{"formula": "Ag₄SrPbO₄", "sg": "C2", "xc": "AM05", "electron effective mass m* [mₑ]": 0.67}
{"formula": "SrSnS₃", "sg": "Cmcm", "xc": "r2SCAN meta-GGA", "electron effective mass m* [mₑ]": 0.20}
{"formula": "Y₂O₂BrI", "sg": "P4mm", "xc": "DFT-LDA", "remark": "doubtful", "electron effective mass m* [mₑ]": 0.49}
{"formula": "CsZnPO4", "sg": "Pna21", "xc": "r2SCAN meta-GGA", "electron effective mass m* [mₑ]": 0.47}
{"formula": "DyNiBi", "sg": "F-43m", "xc": "r2SCAN meta-GGA", "electron effective mass m* [mₑ]": 0.60}
{"formula": "Sc₄Se₄TeS", "sg": "C2/m", "xc": "rev-vdW-DF2", "remark": "doubtful", "electron effective mass m* [mₑ]": 0.60}
{"formula": "Cs3TiOF5", "sg": "I4mm", "xc": "r2SCAN meta-GGA", "electron effective mass m* [mₑ]": 14.00}
{"formula": "CaNpCl6", "sg": "R-3", "xc": "r²SCAN+rVV10", "electron effective mass m* [mₑ]": 18.00}
{"formula": "SrHfN₂", "sg": "I-42d", "xc": "r2SCAN meta-GGA", "electron effective mass m* [mₑ]": 0.43}
{"formula": "TiPt2S3Se3", "sg": "R3", "xc": "r²SCAN+rVV10", "electron effective mass m* [mₑ]": 1.69}
{"formula": "Ni₃VO₄(AsO₄)", "sg": "C2/m", "xc": "r²SCAN+U", "electron effective mass m* [mₑ]": 21.00}
{"formula": "SrLaON", "sg": "R3m", "xc": "r2SCAN meta-GGA", "electron effective mass m* [mₑ]": 0.63}
{"formula": "Rb(O2)3", "sg": "C2/c", "xc": "r2SCAN meta-GGA", "electron effective mass m* [mₑ]": 2.10}
{"formula": "Ba₃SrNi₄O₈", "sg": "Imm2", "case": "+1% strain applied along the [001] axis", "xc": "r2SCAN meta-GGA", "remark": "doubtful", "electron effective mass m* [mₑ]": 4.90}
{"formula": "C₁₈H₁₆O₄S₂", "sg": "P-1", "xc": "r²SCAN+rVV10", "electron effective mass m* [mₑ]": 13.00}
{"formula": "NaCu₂CmF₈", "sg": "I422", "xc": "r2SCAN meta-GGA", "electron effective mass m* [mₑ]": 3.20}
{"formula": "K2In2GeO6", "sg": "C2/m", "xc": "r2SCAN meta-GGA", "electron effective mass m* [mₑ]": 0.36}
{"formula": "C₁₈H₁₂Dy₂O₁₄", "sg": "P-1", "xc": "r²SCAN+rVV10", "electron effective mass m* [mₑ]": 3.70}
{"formula": "Mg₃TeSe₂", "sg": "Immm", "xc": "GLLB-SC", "remark": "doubtful", "electron effective mass m* [mₑ]": 0.31}
{"formula": "NaAgMnTe₂", "sg": "P3m1", "xc": "r²SCAN+rVV10", "electron effective mass m* [mₑ]": 1.60}
{"formula": "SbTlF₆", "sg": "R-3", "xc": "DFT-LDA", "electron effective mass m* [mₑ]": 0.98}
{"formula": "Ca₂Al₂Se₃Te₂", "sg": "P-3m1", "xc": "rev-vdW-DF2", "electron effective mass m* [mₑ]": 0.36}
{"formula": "K₂HgBr₄", "sg": "Pbam", "xc": "r²SCAN+rVV10", "electron effective mass m* [mₑ]": 0.51}
{"formula": "Mg₃N₂", "sg": "P-3m1", "case": "ε_biax = +3% in the (11-20) plane, all other strains zero", "xc": "HSE06 hybrid DFT", "electron effective mass m* [mₑ]": 0.18}